Compound; Space group; Case; Method; Result; expt.
VN2F4; P2/m, #10; -; r2SCAN+U+rVV10; E_form -2.09 eV atom⁻¹; -
Pd8Sn2Bi; C2/m, #12; -; r2SCAN; "plasma frequency 4.95 eV; √⟨v_F²⟩ 6.24 ×10⁵ m/s; ρ0λ product 13.3 ×10⁻¹⁶ Ω m²; minimum plasma frequency 4.49 eV; maximum plasma frequency 5.25 eV; figure of merit ρλ along the optimal transport axis 12.3 ×10⁻¹⁶ Ω m²"; -
Zn2NiTa2O8; C2/c, #15; -; HSE06; largest unsigned sphere-projected magnetic moment among nickel sites 1.73 μ_B; -
Ag2Rh5; I4/mmm, #139; +3% uniaxial strain along [001], other dimensions held; AM05; N(E) within ~0.2 eV of EF 1.212 states/eV per atom; -
BaSrPtSi; R3m, #160; -; r2SCAN+rVV10; ρλ along the worst axis 79.9 ×10⁻¹⁶ Ω m²; -
Cu3O2(BO3); P21/c, #14; -; r2SCAN shifted to the HSE06 gap; "calculated absorption onset relative to the band gap 0.02 eV; photon energy at which the direct absorption coefficient reaches 10 μm⁻¹ 1.19 eV; linear absorption coefficient (direct transitions, 589 nm) 42 per μm; ideal solar conversion efficiency of a 0.5 micron thick PV cell without phonon-assisted absorption 32.5 %"; -
Cs2RbPbF6; R-3m, #166; -; r2SCAN; E_form -2.69 eV atom⁻¹; -
antifluorite sodium oxide; -; -; PET-OMATPES (a learned potential that was trained on r2SCAN), at its own relaxed structure and not DFT's; E_form -1.38 eV atom⁻¹; formation enthalpy = -99 kcal/mol (298 K)